Computed values

Ga4Al3In3P4Sb6 (space group Cm, #8), P = 3 GPa
functional: HSEsol
computed smallest direct gap: 0.696 eV

CaCr2(PO4)2 (space group P-1, #2)
functional: DFT-HSE06
computed least direct gap: 3.91 eV

YCoAl2 (space group Cmcm, #63)
functional: DFT-r2SCAN
mean phonon frequency (Y): 132 cm-1
mean phonon frequency (Co): 181 cm-1
mean phonon frequency (Al): 265 cm-1

Ti2IrPt (space group Cmmm, #65)
functional: DFT-r2SCAN
volume: 15.1 Å³ per atom

RbMn2PuBr8 (space group P-3, #147)
functional: r²SCAN+U
energy above hull: 75 meV/atom
density: 4.23 g/cm³

ScFeGa2 (space group Pnma, #62)
functional: DFT-r2SCAN
magnetisation: 0.43 T
spin polarisation at Fermi level: -29 %

MgHgSn2As4 (space group I-4, #82)
functional: PET-OMat-S (machine-learned potential)
formation energy: -0.15 eV per atom

Mg2MoN3 (space group C2/c, #15)
functional: PBEsol+DMFT
largest lasting moment of a d shell in the paramagnet: 0.055 μB
largest instantaneous moment of a d shell: 1.672 μB
mass enhancement of the quasiparticles: 1.110

GeAsP (space group C2)
functional: r²SCAN+rVV10
shear modulus: 20.7 GPa
Young's modulus: 49.2 GPa
Poisson ratio: 0.19
density: 3.89 g/cm³
hydrostatic bulk modulus: 22.0 GPa
universal anisotropy index: 2.8

TlCr3Se5 (space group P-1, #2), Ni dopant on a Cr site (site 3 of 4), substitution level 1/12
functional: DFT-r2SCAN
remark: doubtful: it includes the strain energy of another functional's geometry
substitution energy: 1.76 eV

Li3VF6 (space group Pna21)
functional: r²SCAN+U and HSE06
static dielectric constant: 7.5

sarcopside-type tribasic magnesium phosphate
functional: DFT-r2SCAN
computed least direct gap: 6.17 eV

K3EuV2O8 (space group P21/m)
functional: DFT-r2SCAN
effective density of valence states at 300 K: 4.1e+20 per cm³
distance to the next valence band of its spin: 0.00 eV
distance to the valence top of the other spin: 0.23 eV

Sc2HfSe6 (space group P-31m, #162)
functional: r²SCAN+rVV10
least plasma energy over polarisations: 2.92 eV
ratio of the second-greatest to the greatest of the three principal plasma energies: 1
share of sunlight that a flat surface absorbs: 61 %
transmittance of daylight through a film 200 nm thick: 6 %
plasmonic quality −ε1/ε2 at 555 nm: 0.00
reflectance at 555 nm: 20 %

Sm3SbO3 (space group C2/m)
functional: DFT-r2SCAN
highest phonon frequency: 565 cm-1
highest longitudinal phonon frequency at gamma: 564 cm-1
mean phonon frequency: 229 cm-1
Debye temperature of the mean phonon frequency: 439 K
widest phonon gap: 24 cm-1
zero point energy: 42.6 meV/atom

BaAl2Te4 (space group I422, #97)
functional: r²SCAN+rVV10
energy above hull: 9 meV/atom
cohesive energy: 3.87 eV/atom
density: 4.74 g/cm³
formation energy with spin-orbit coupling: -1.043 eV/atom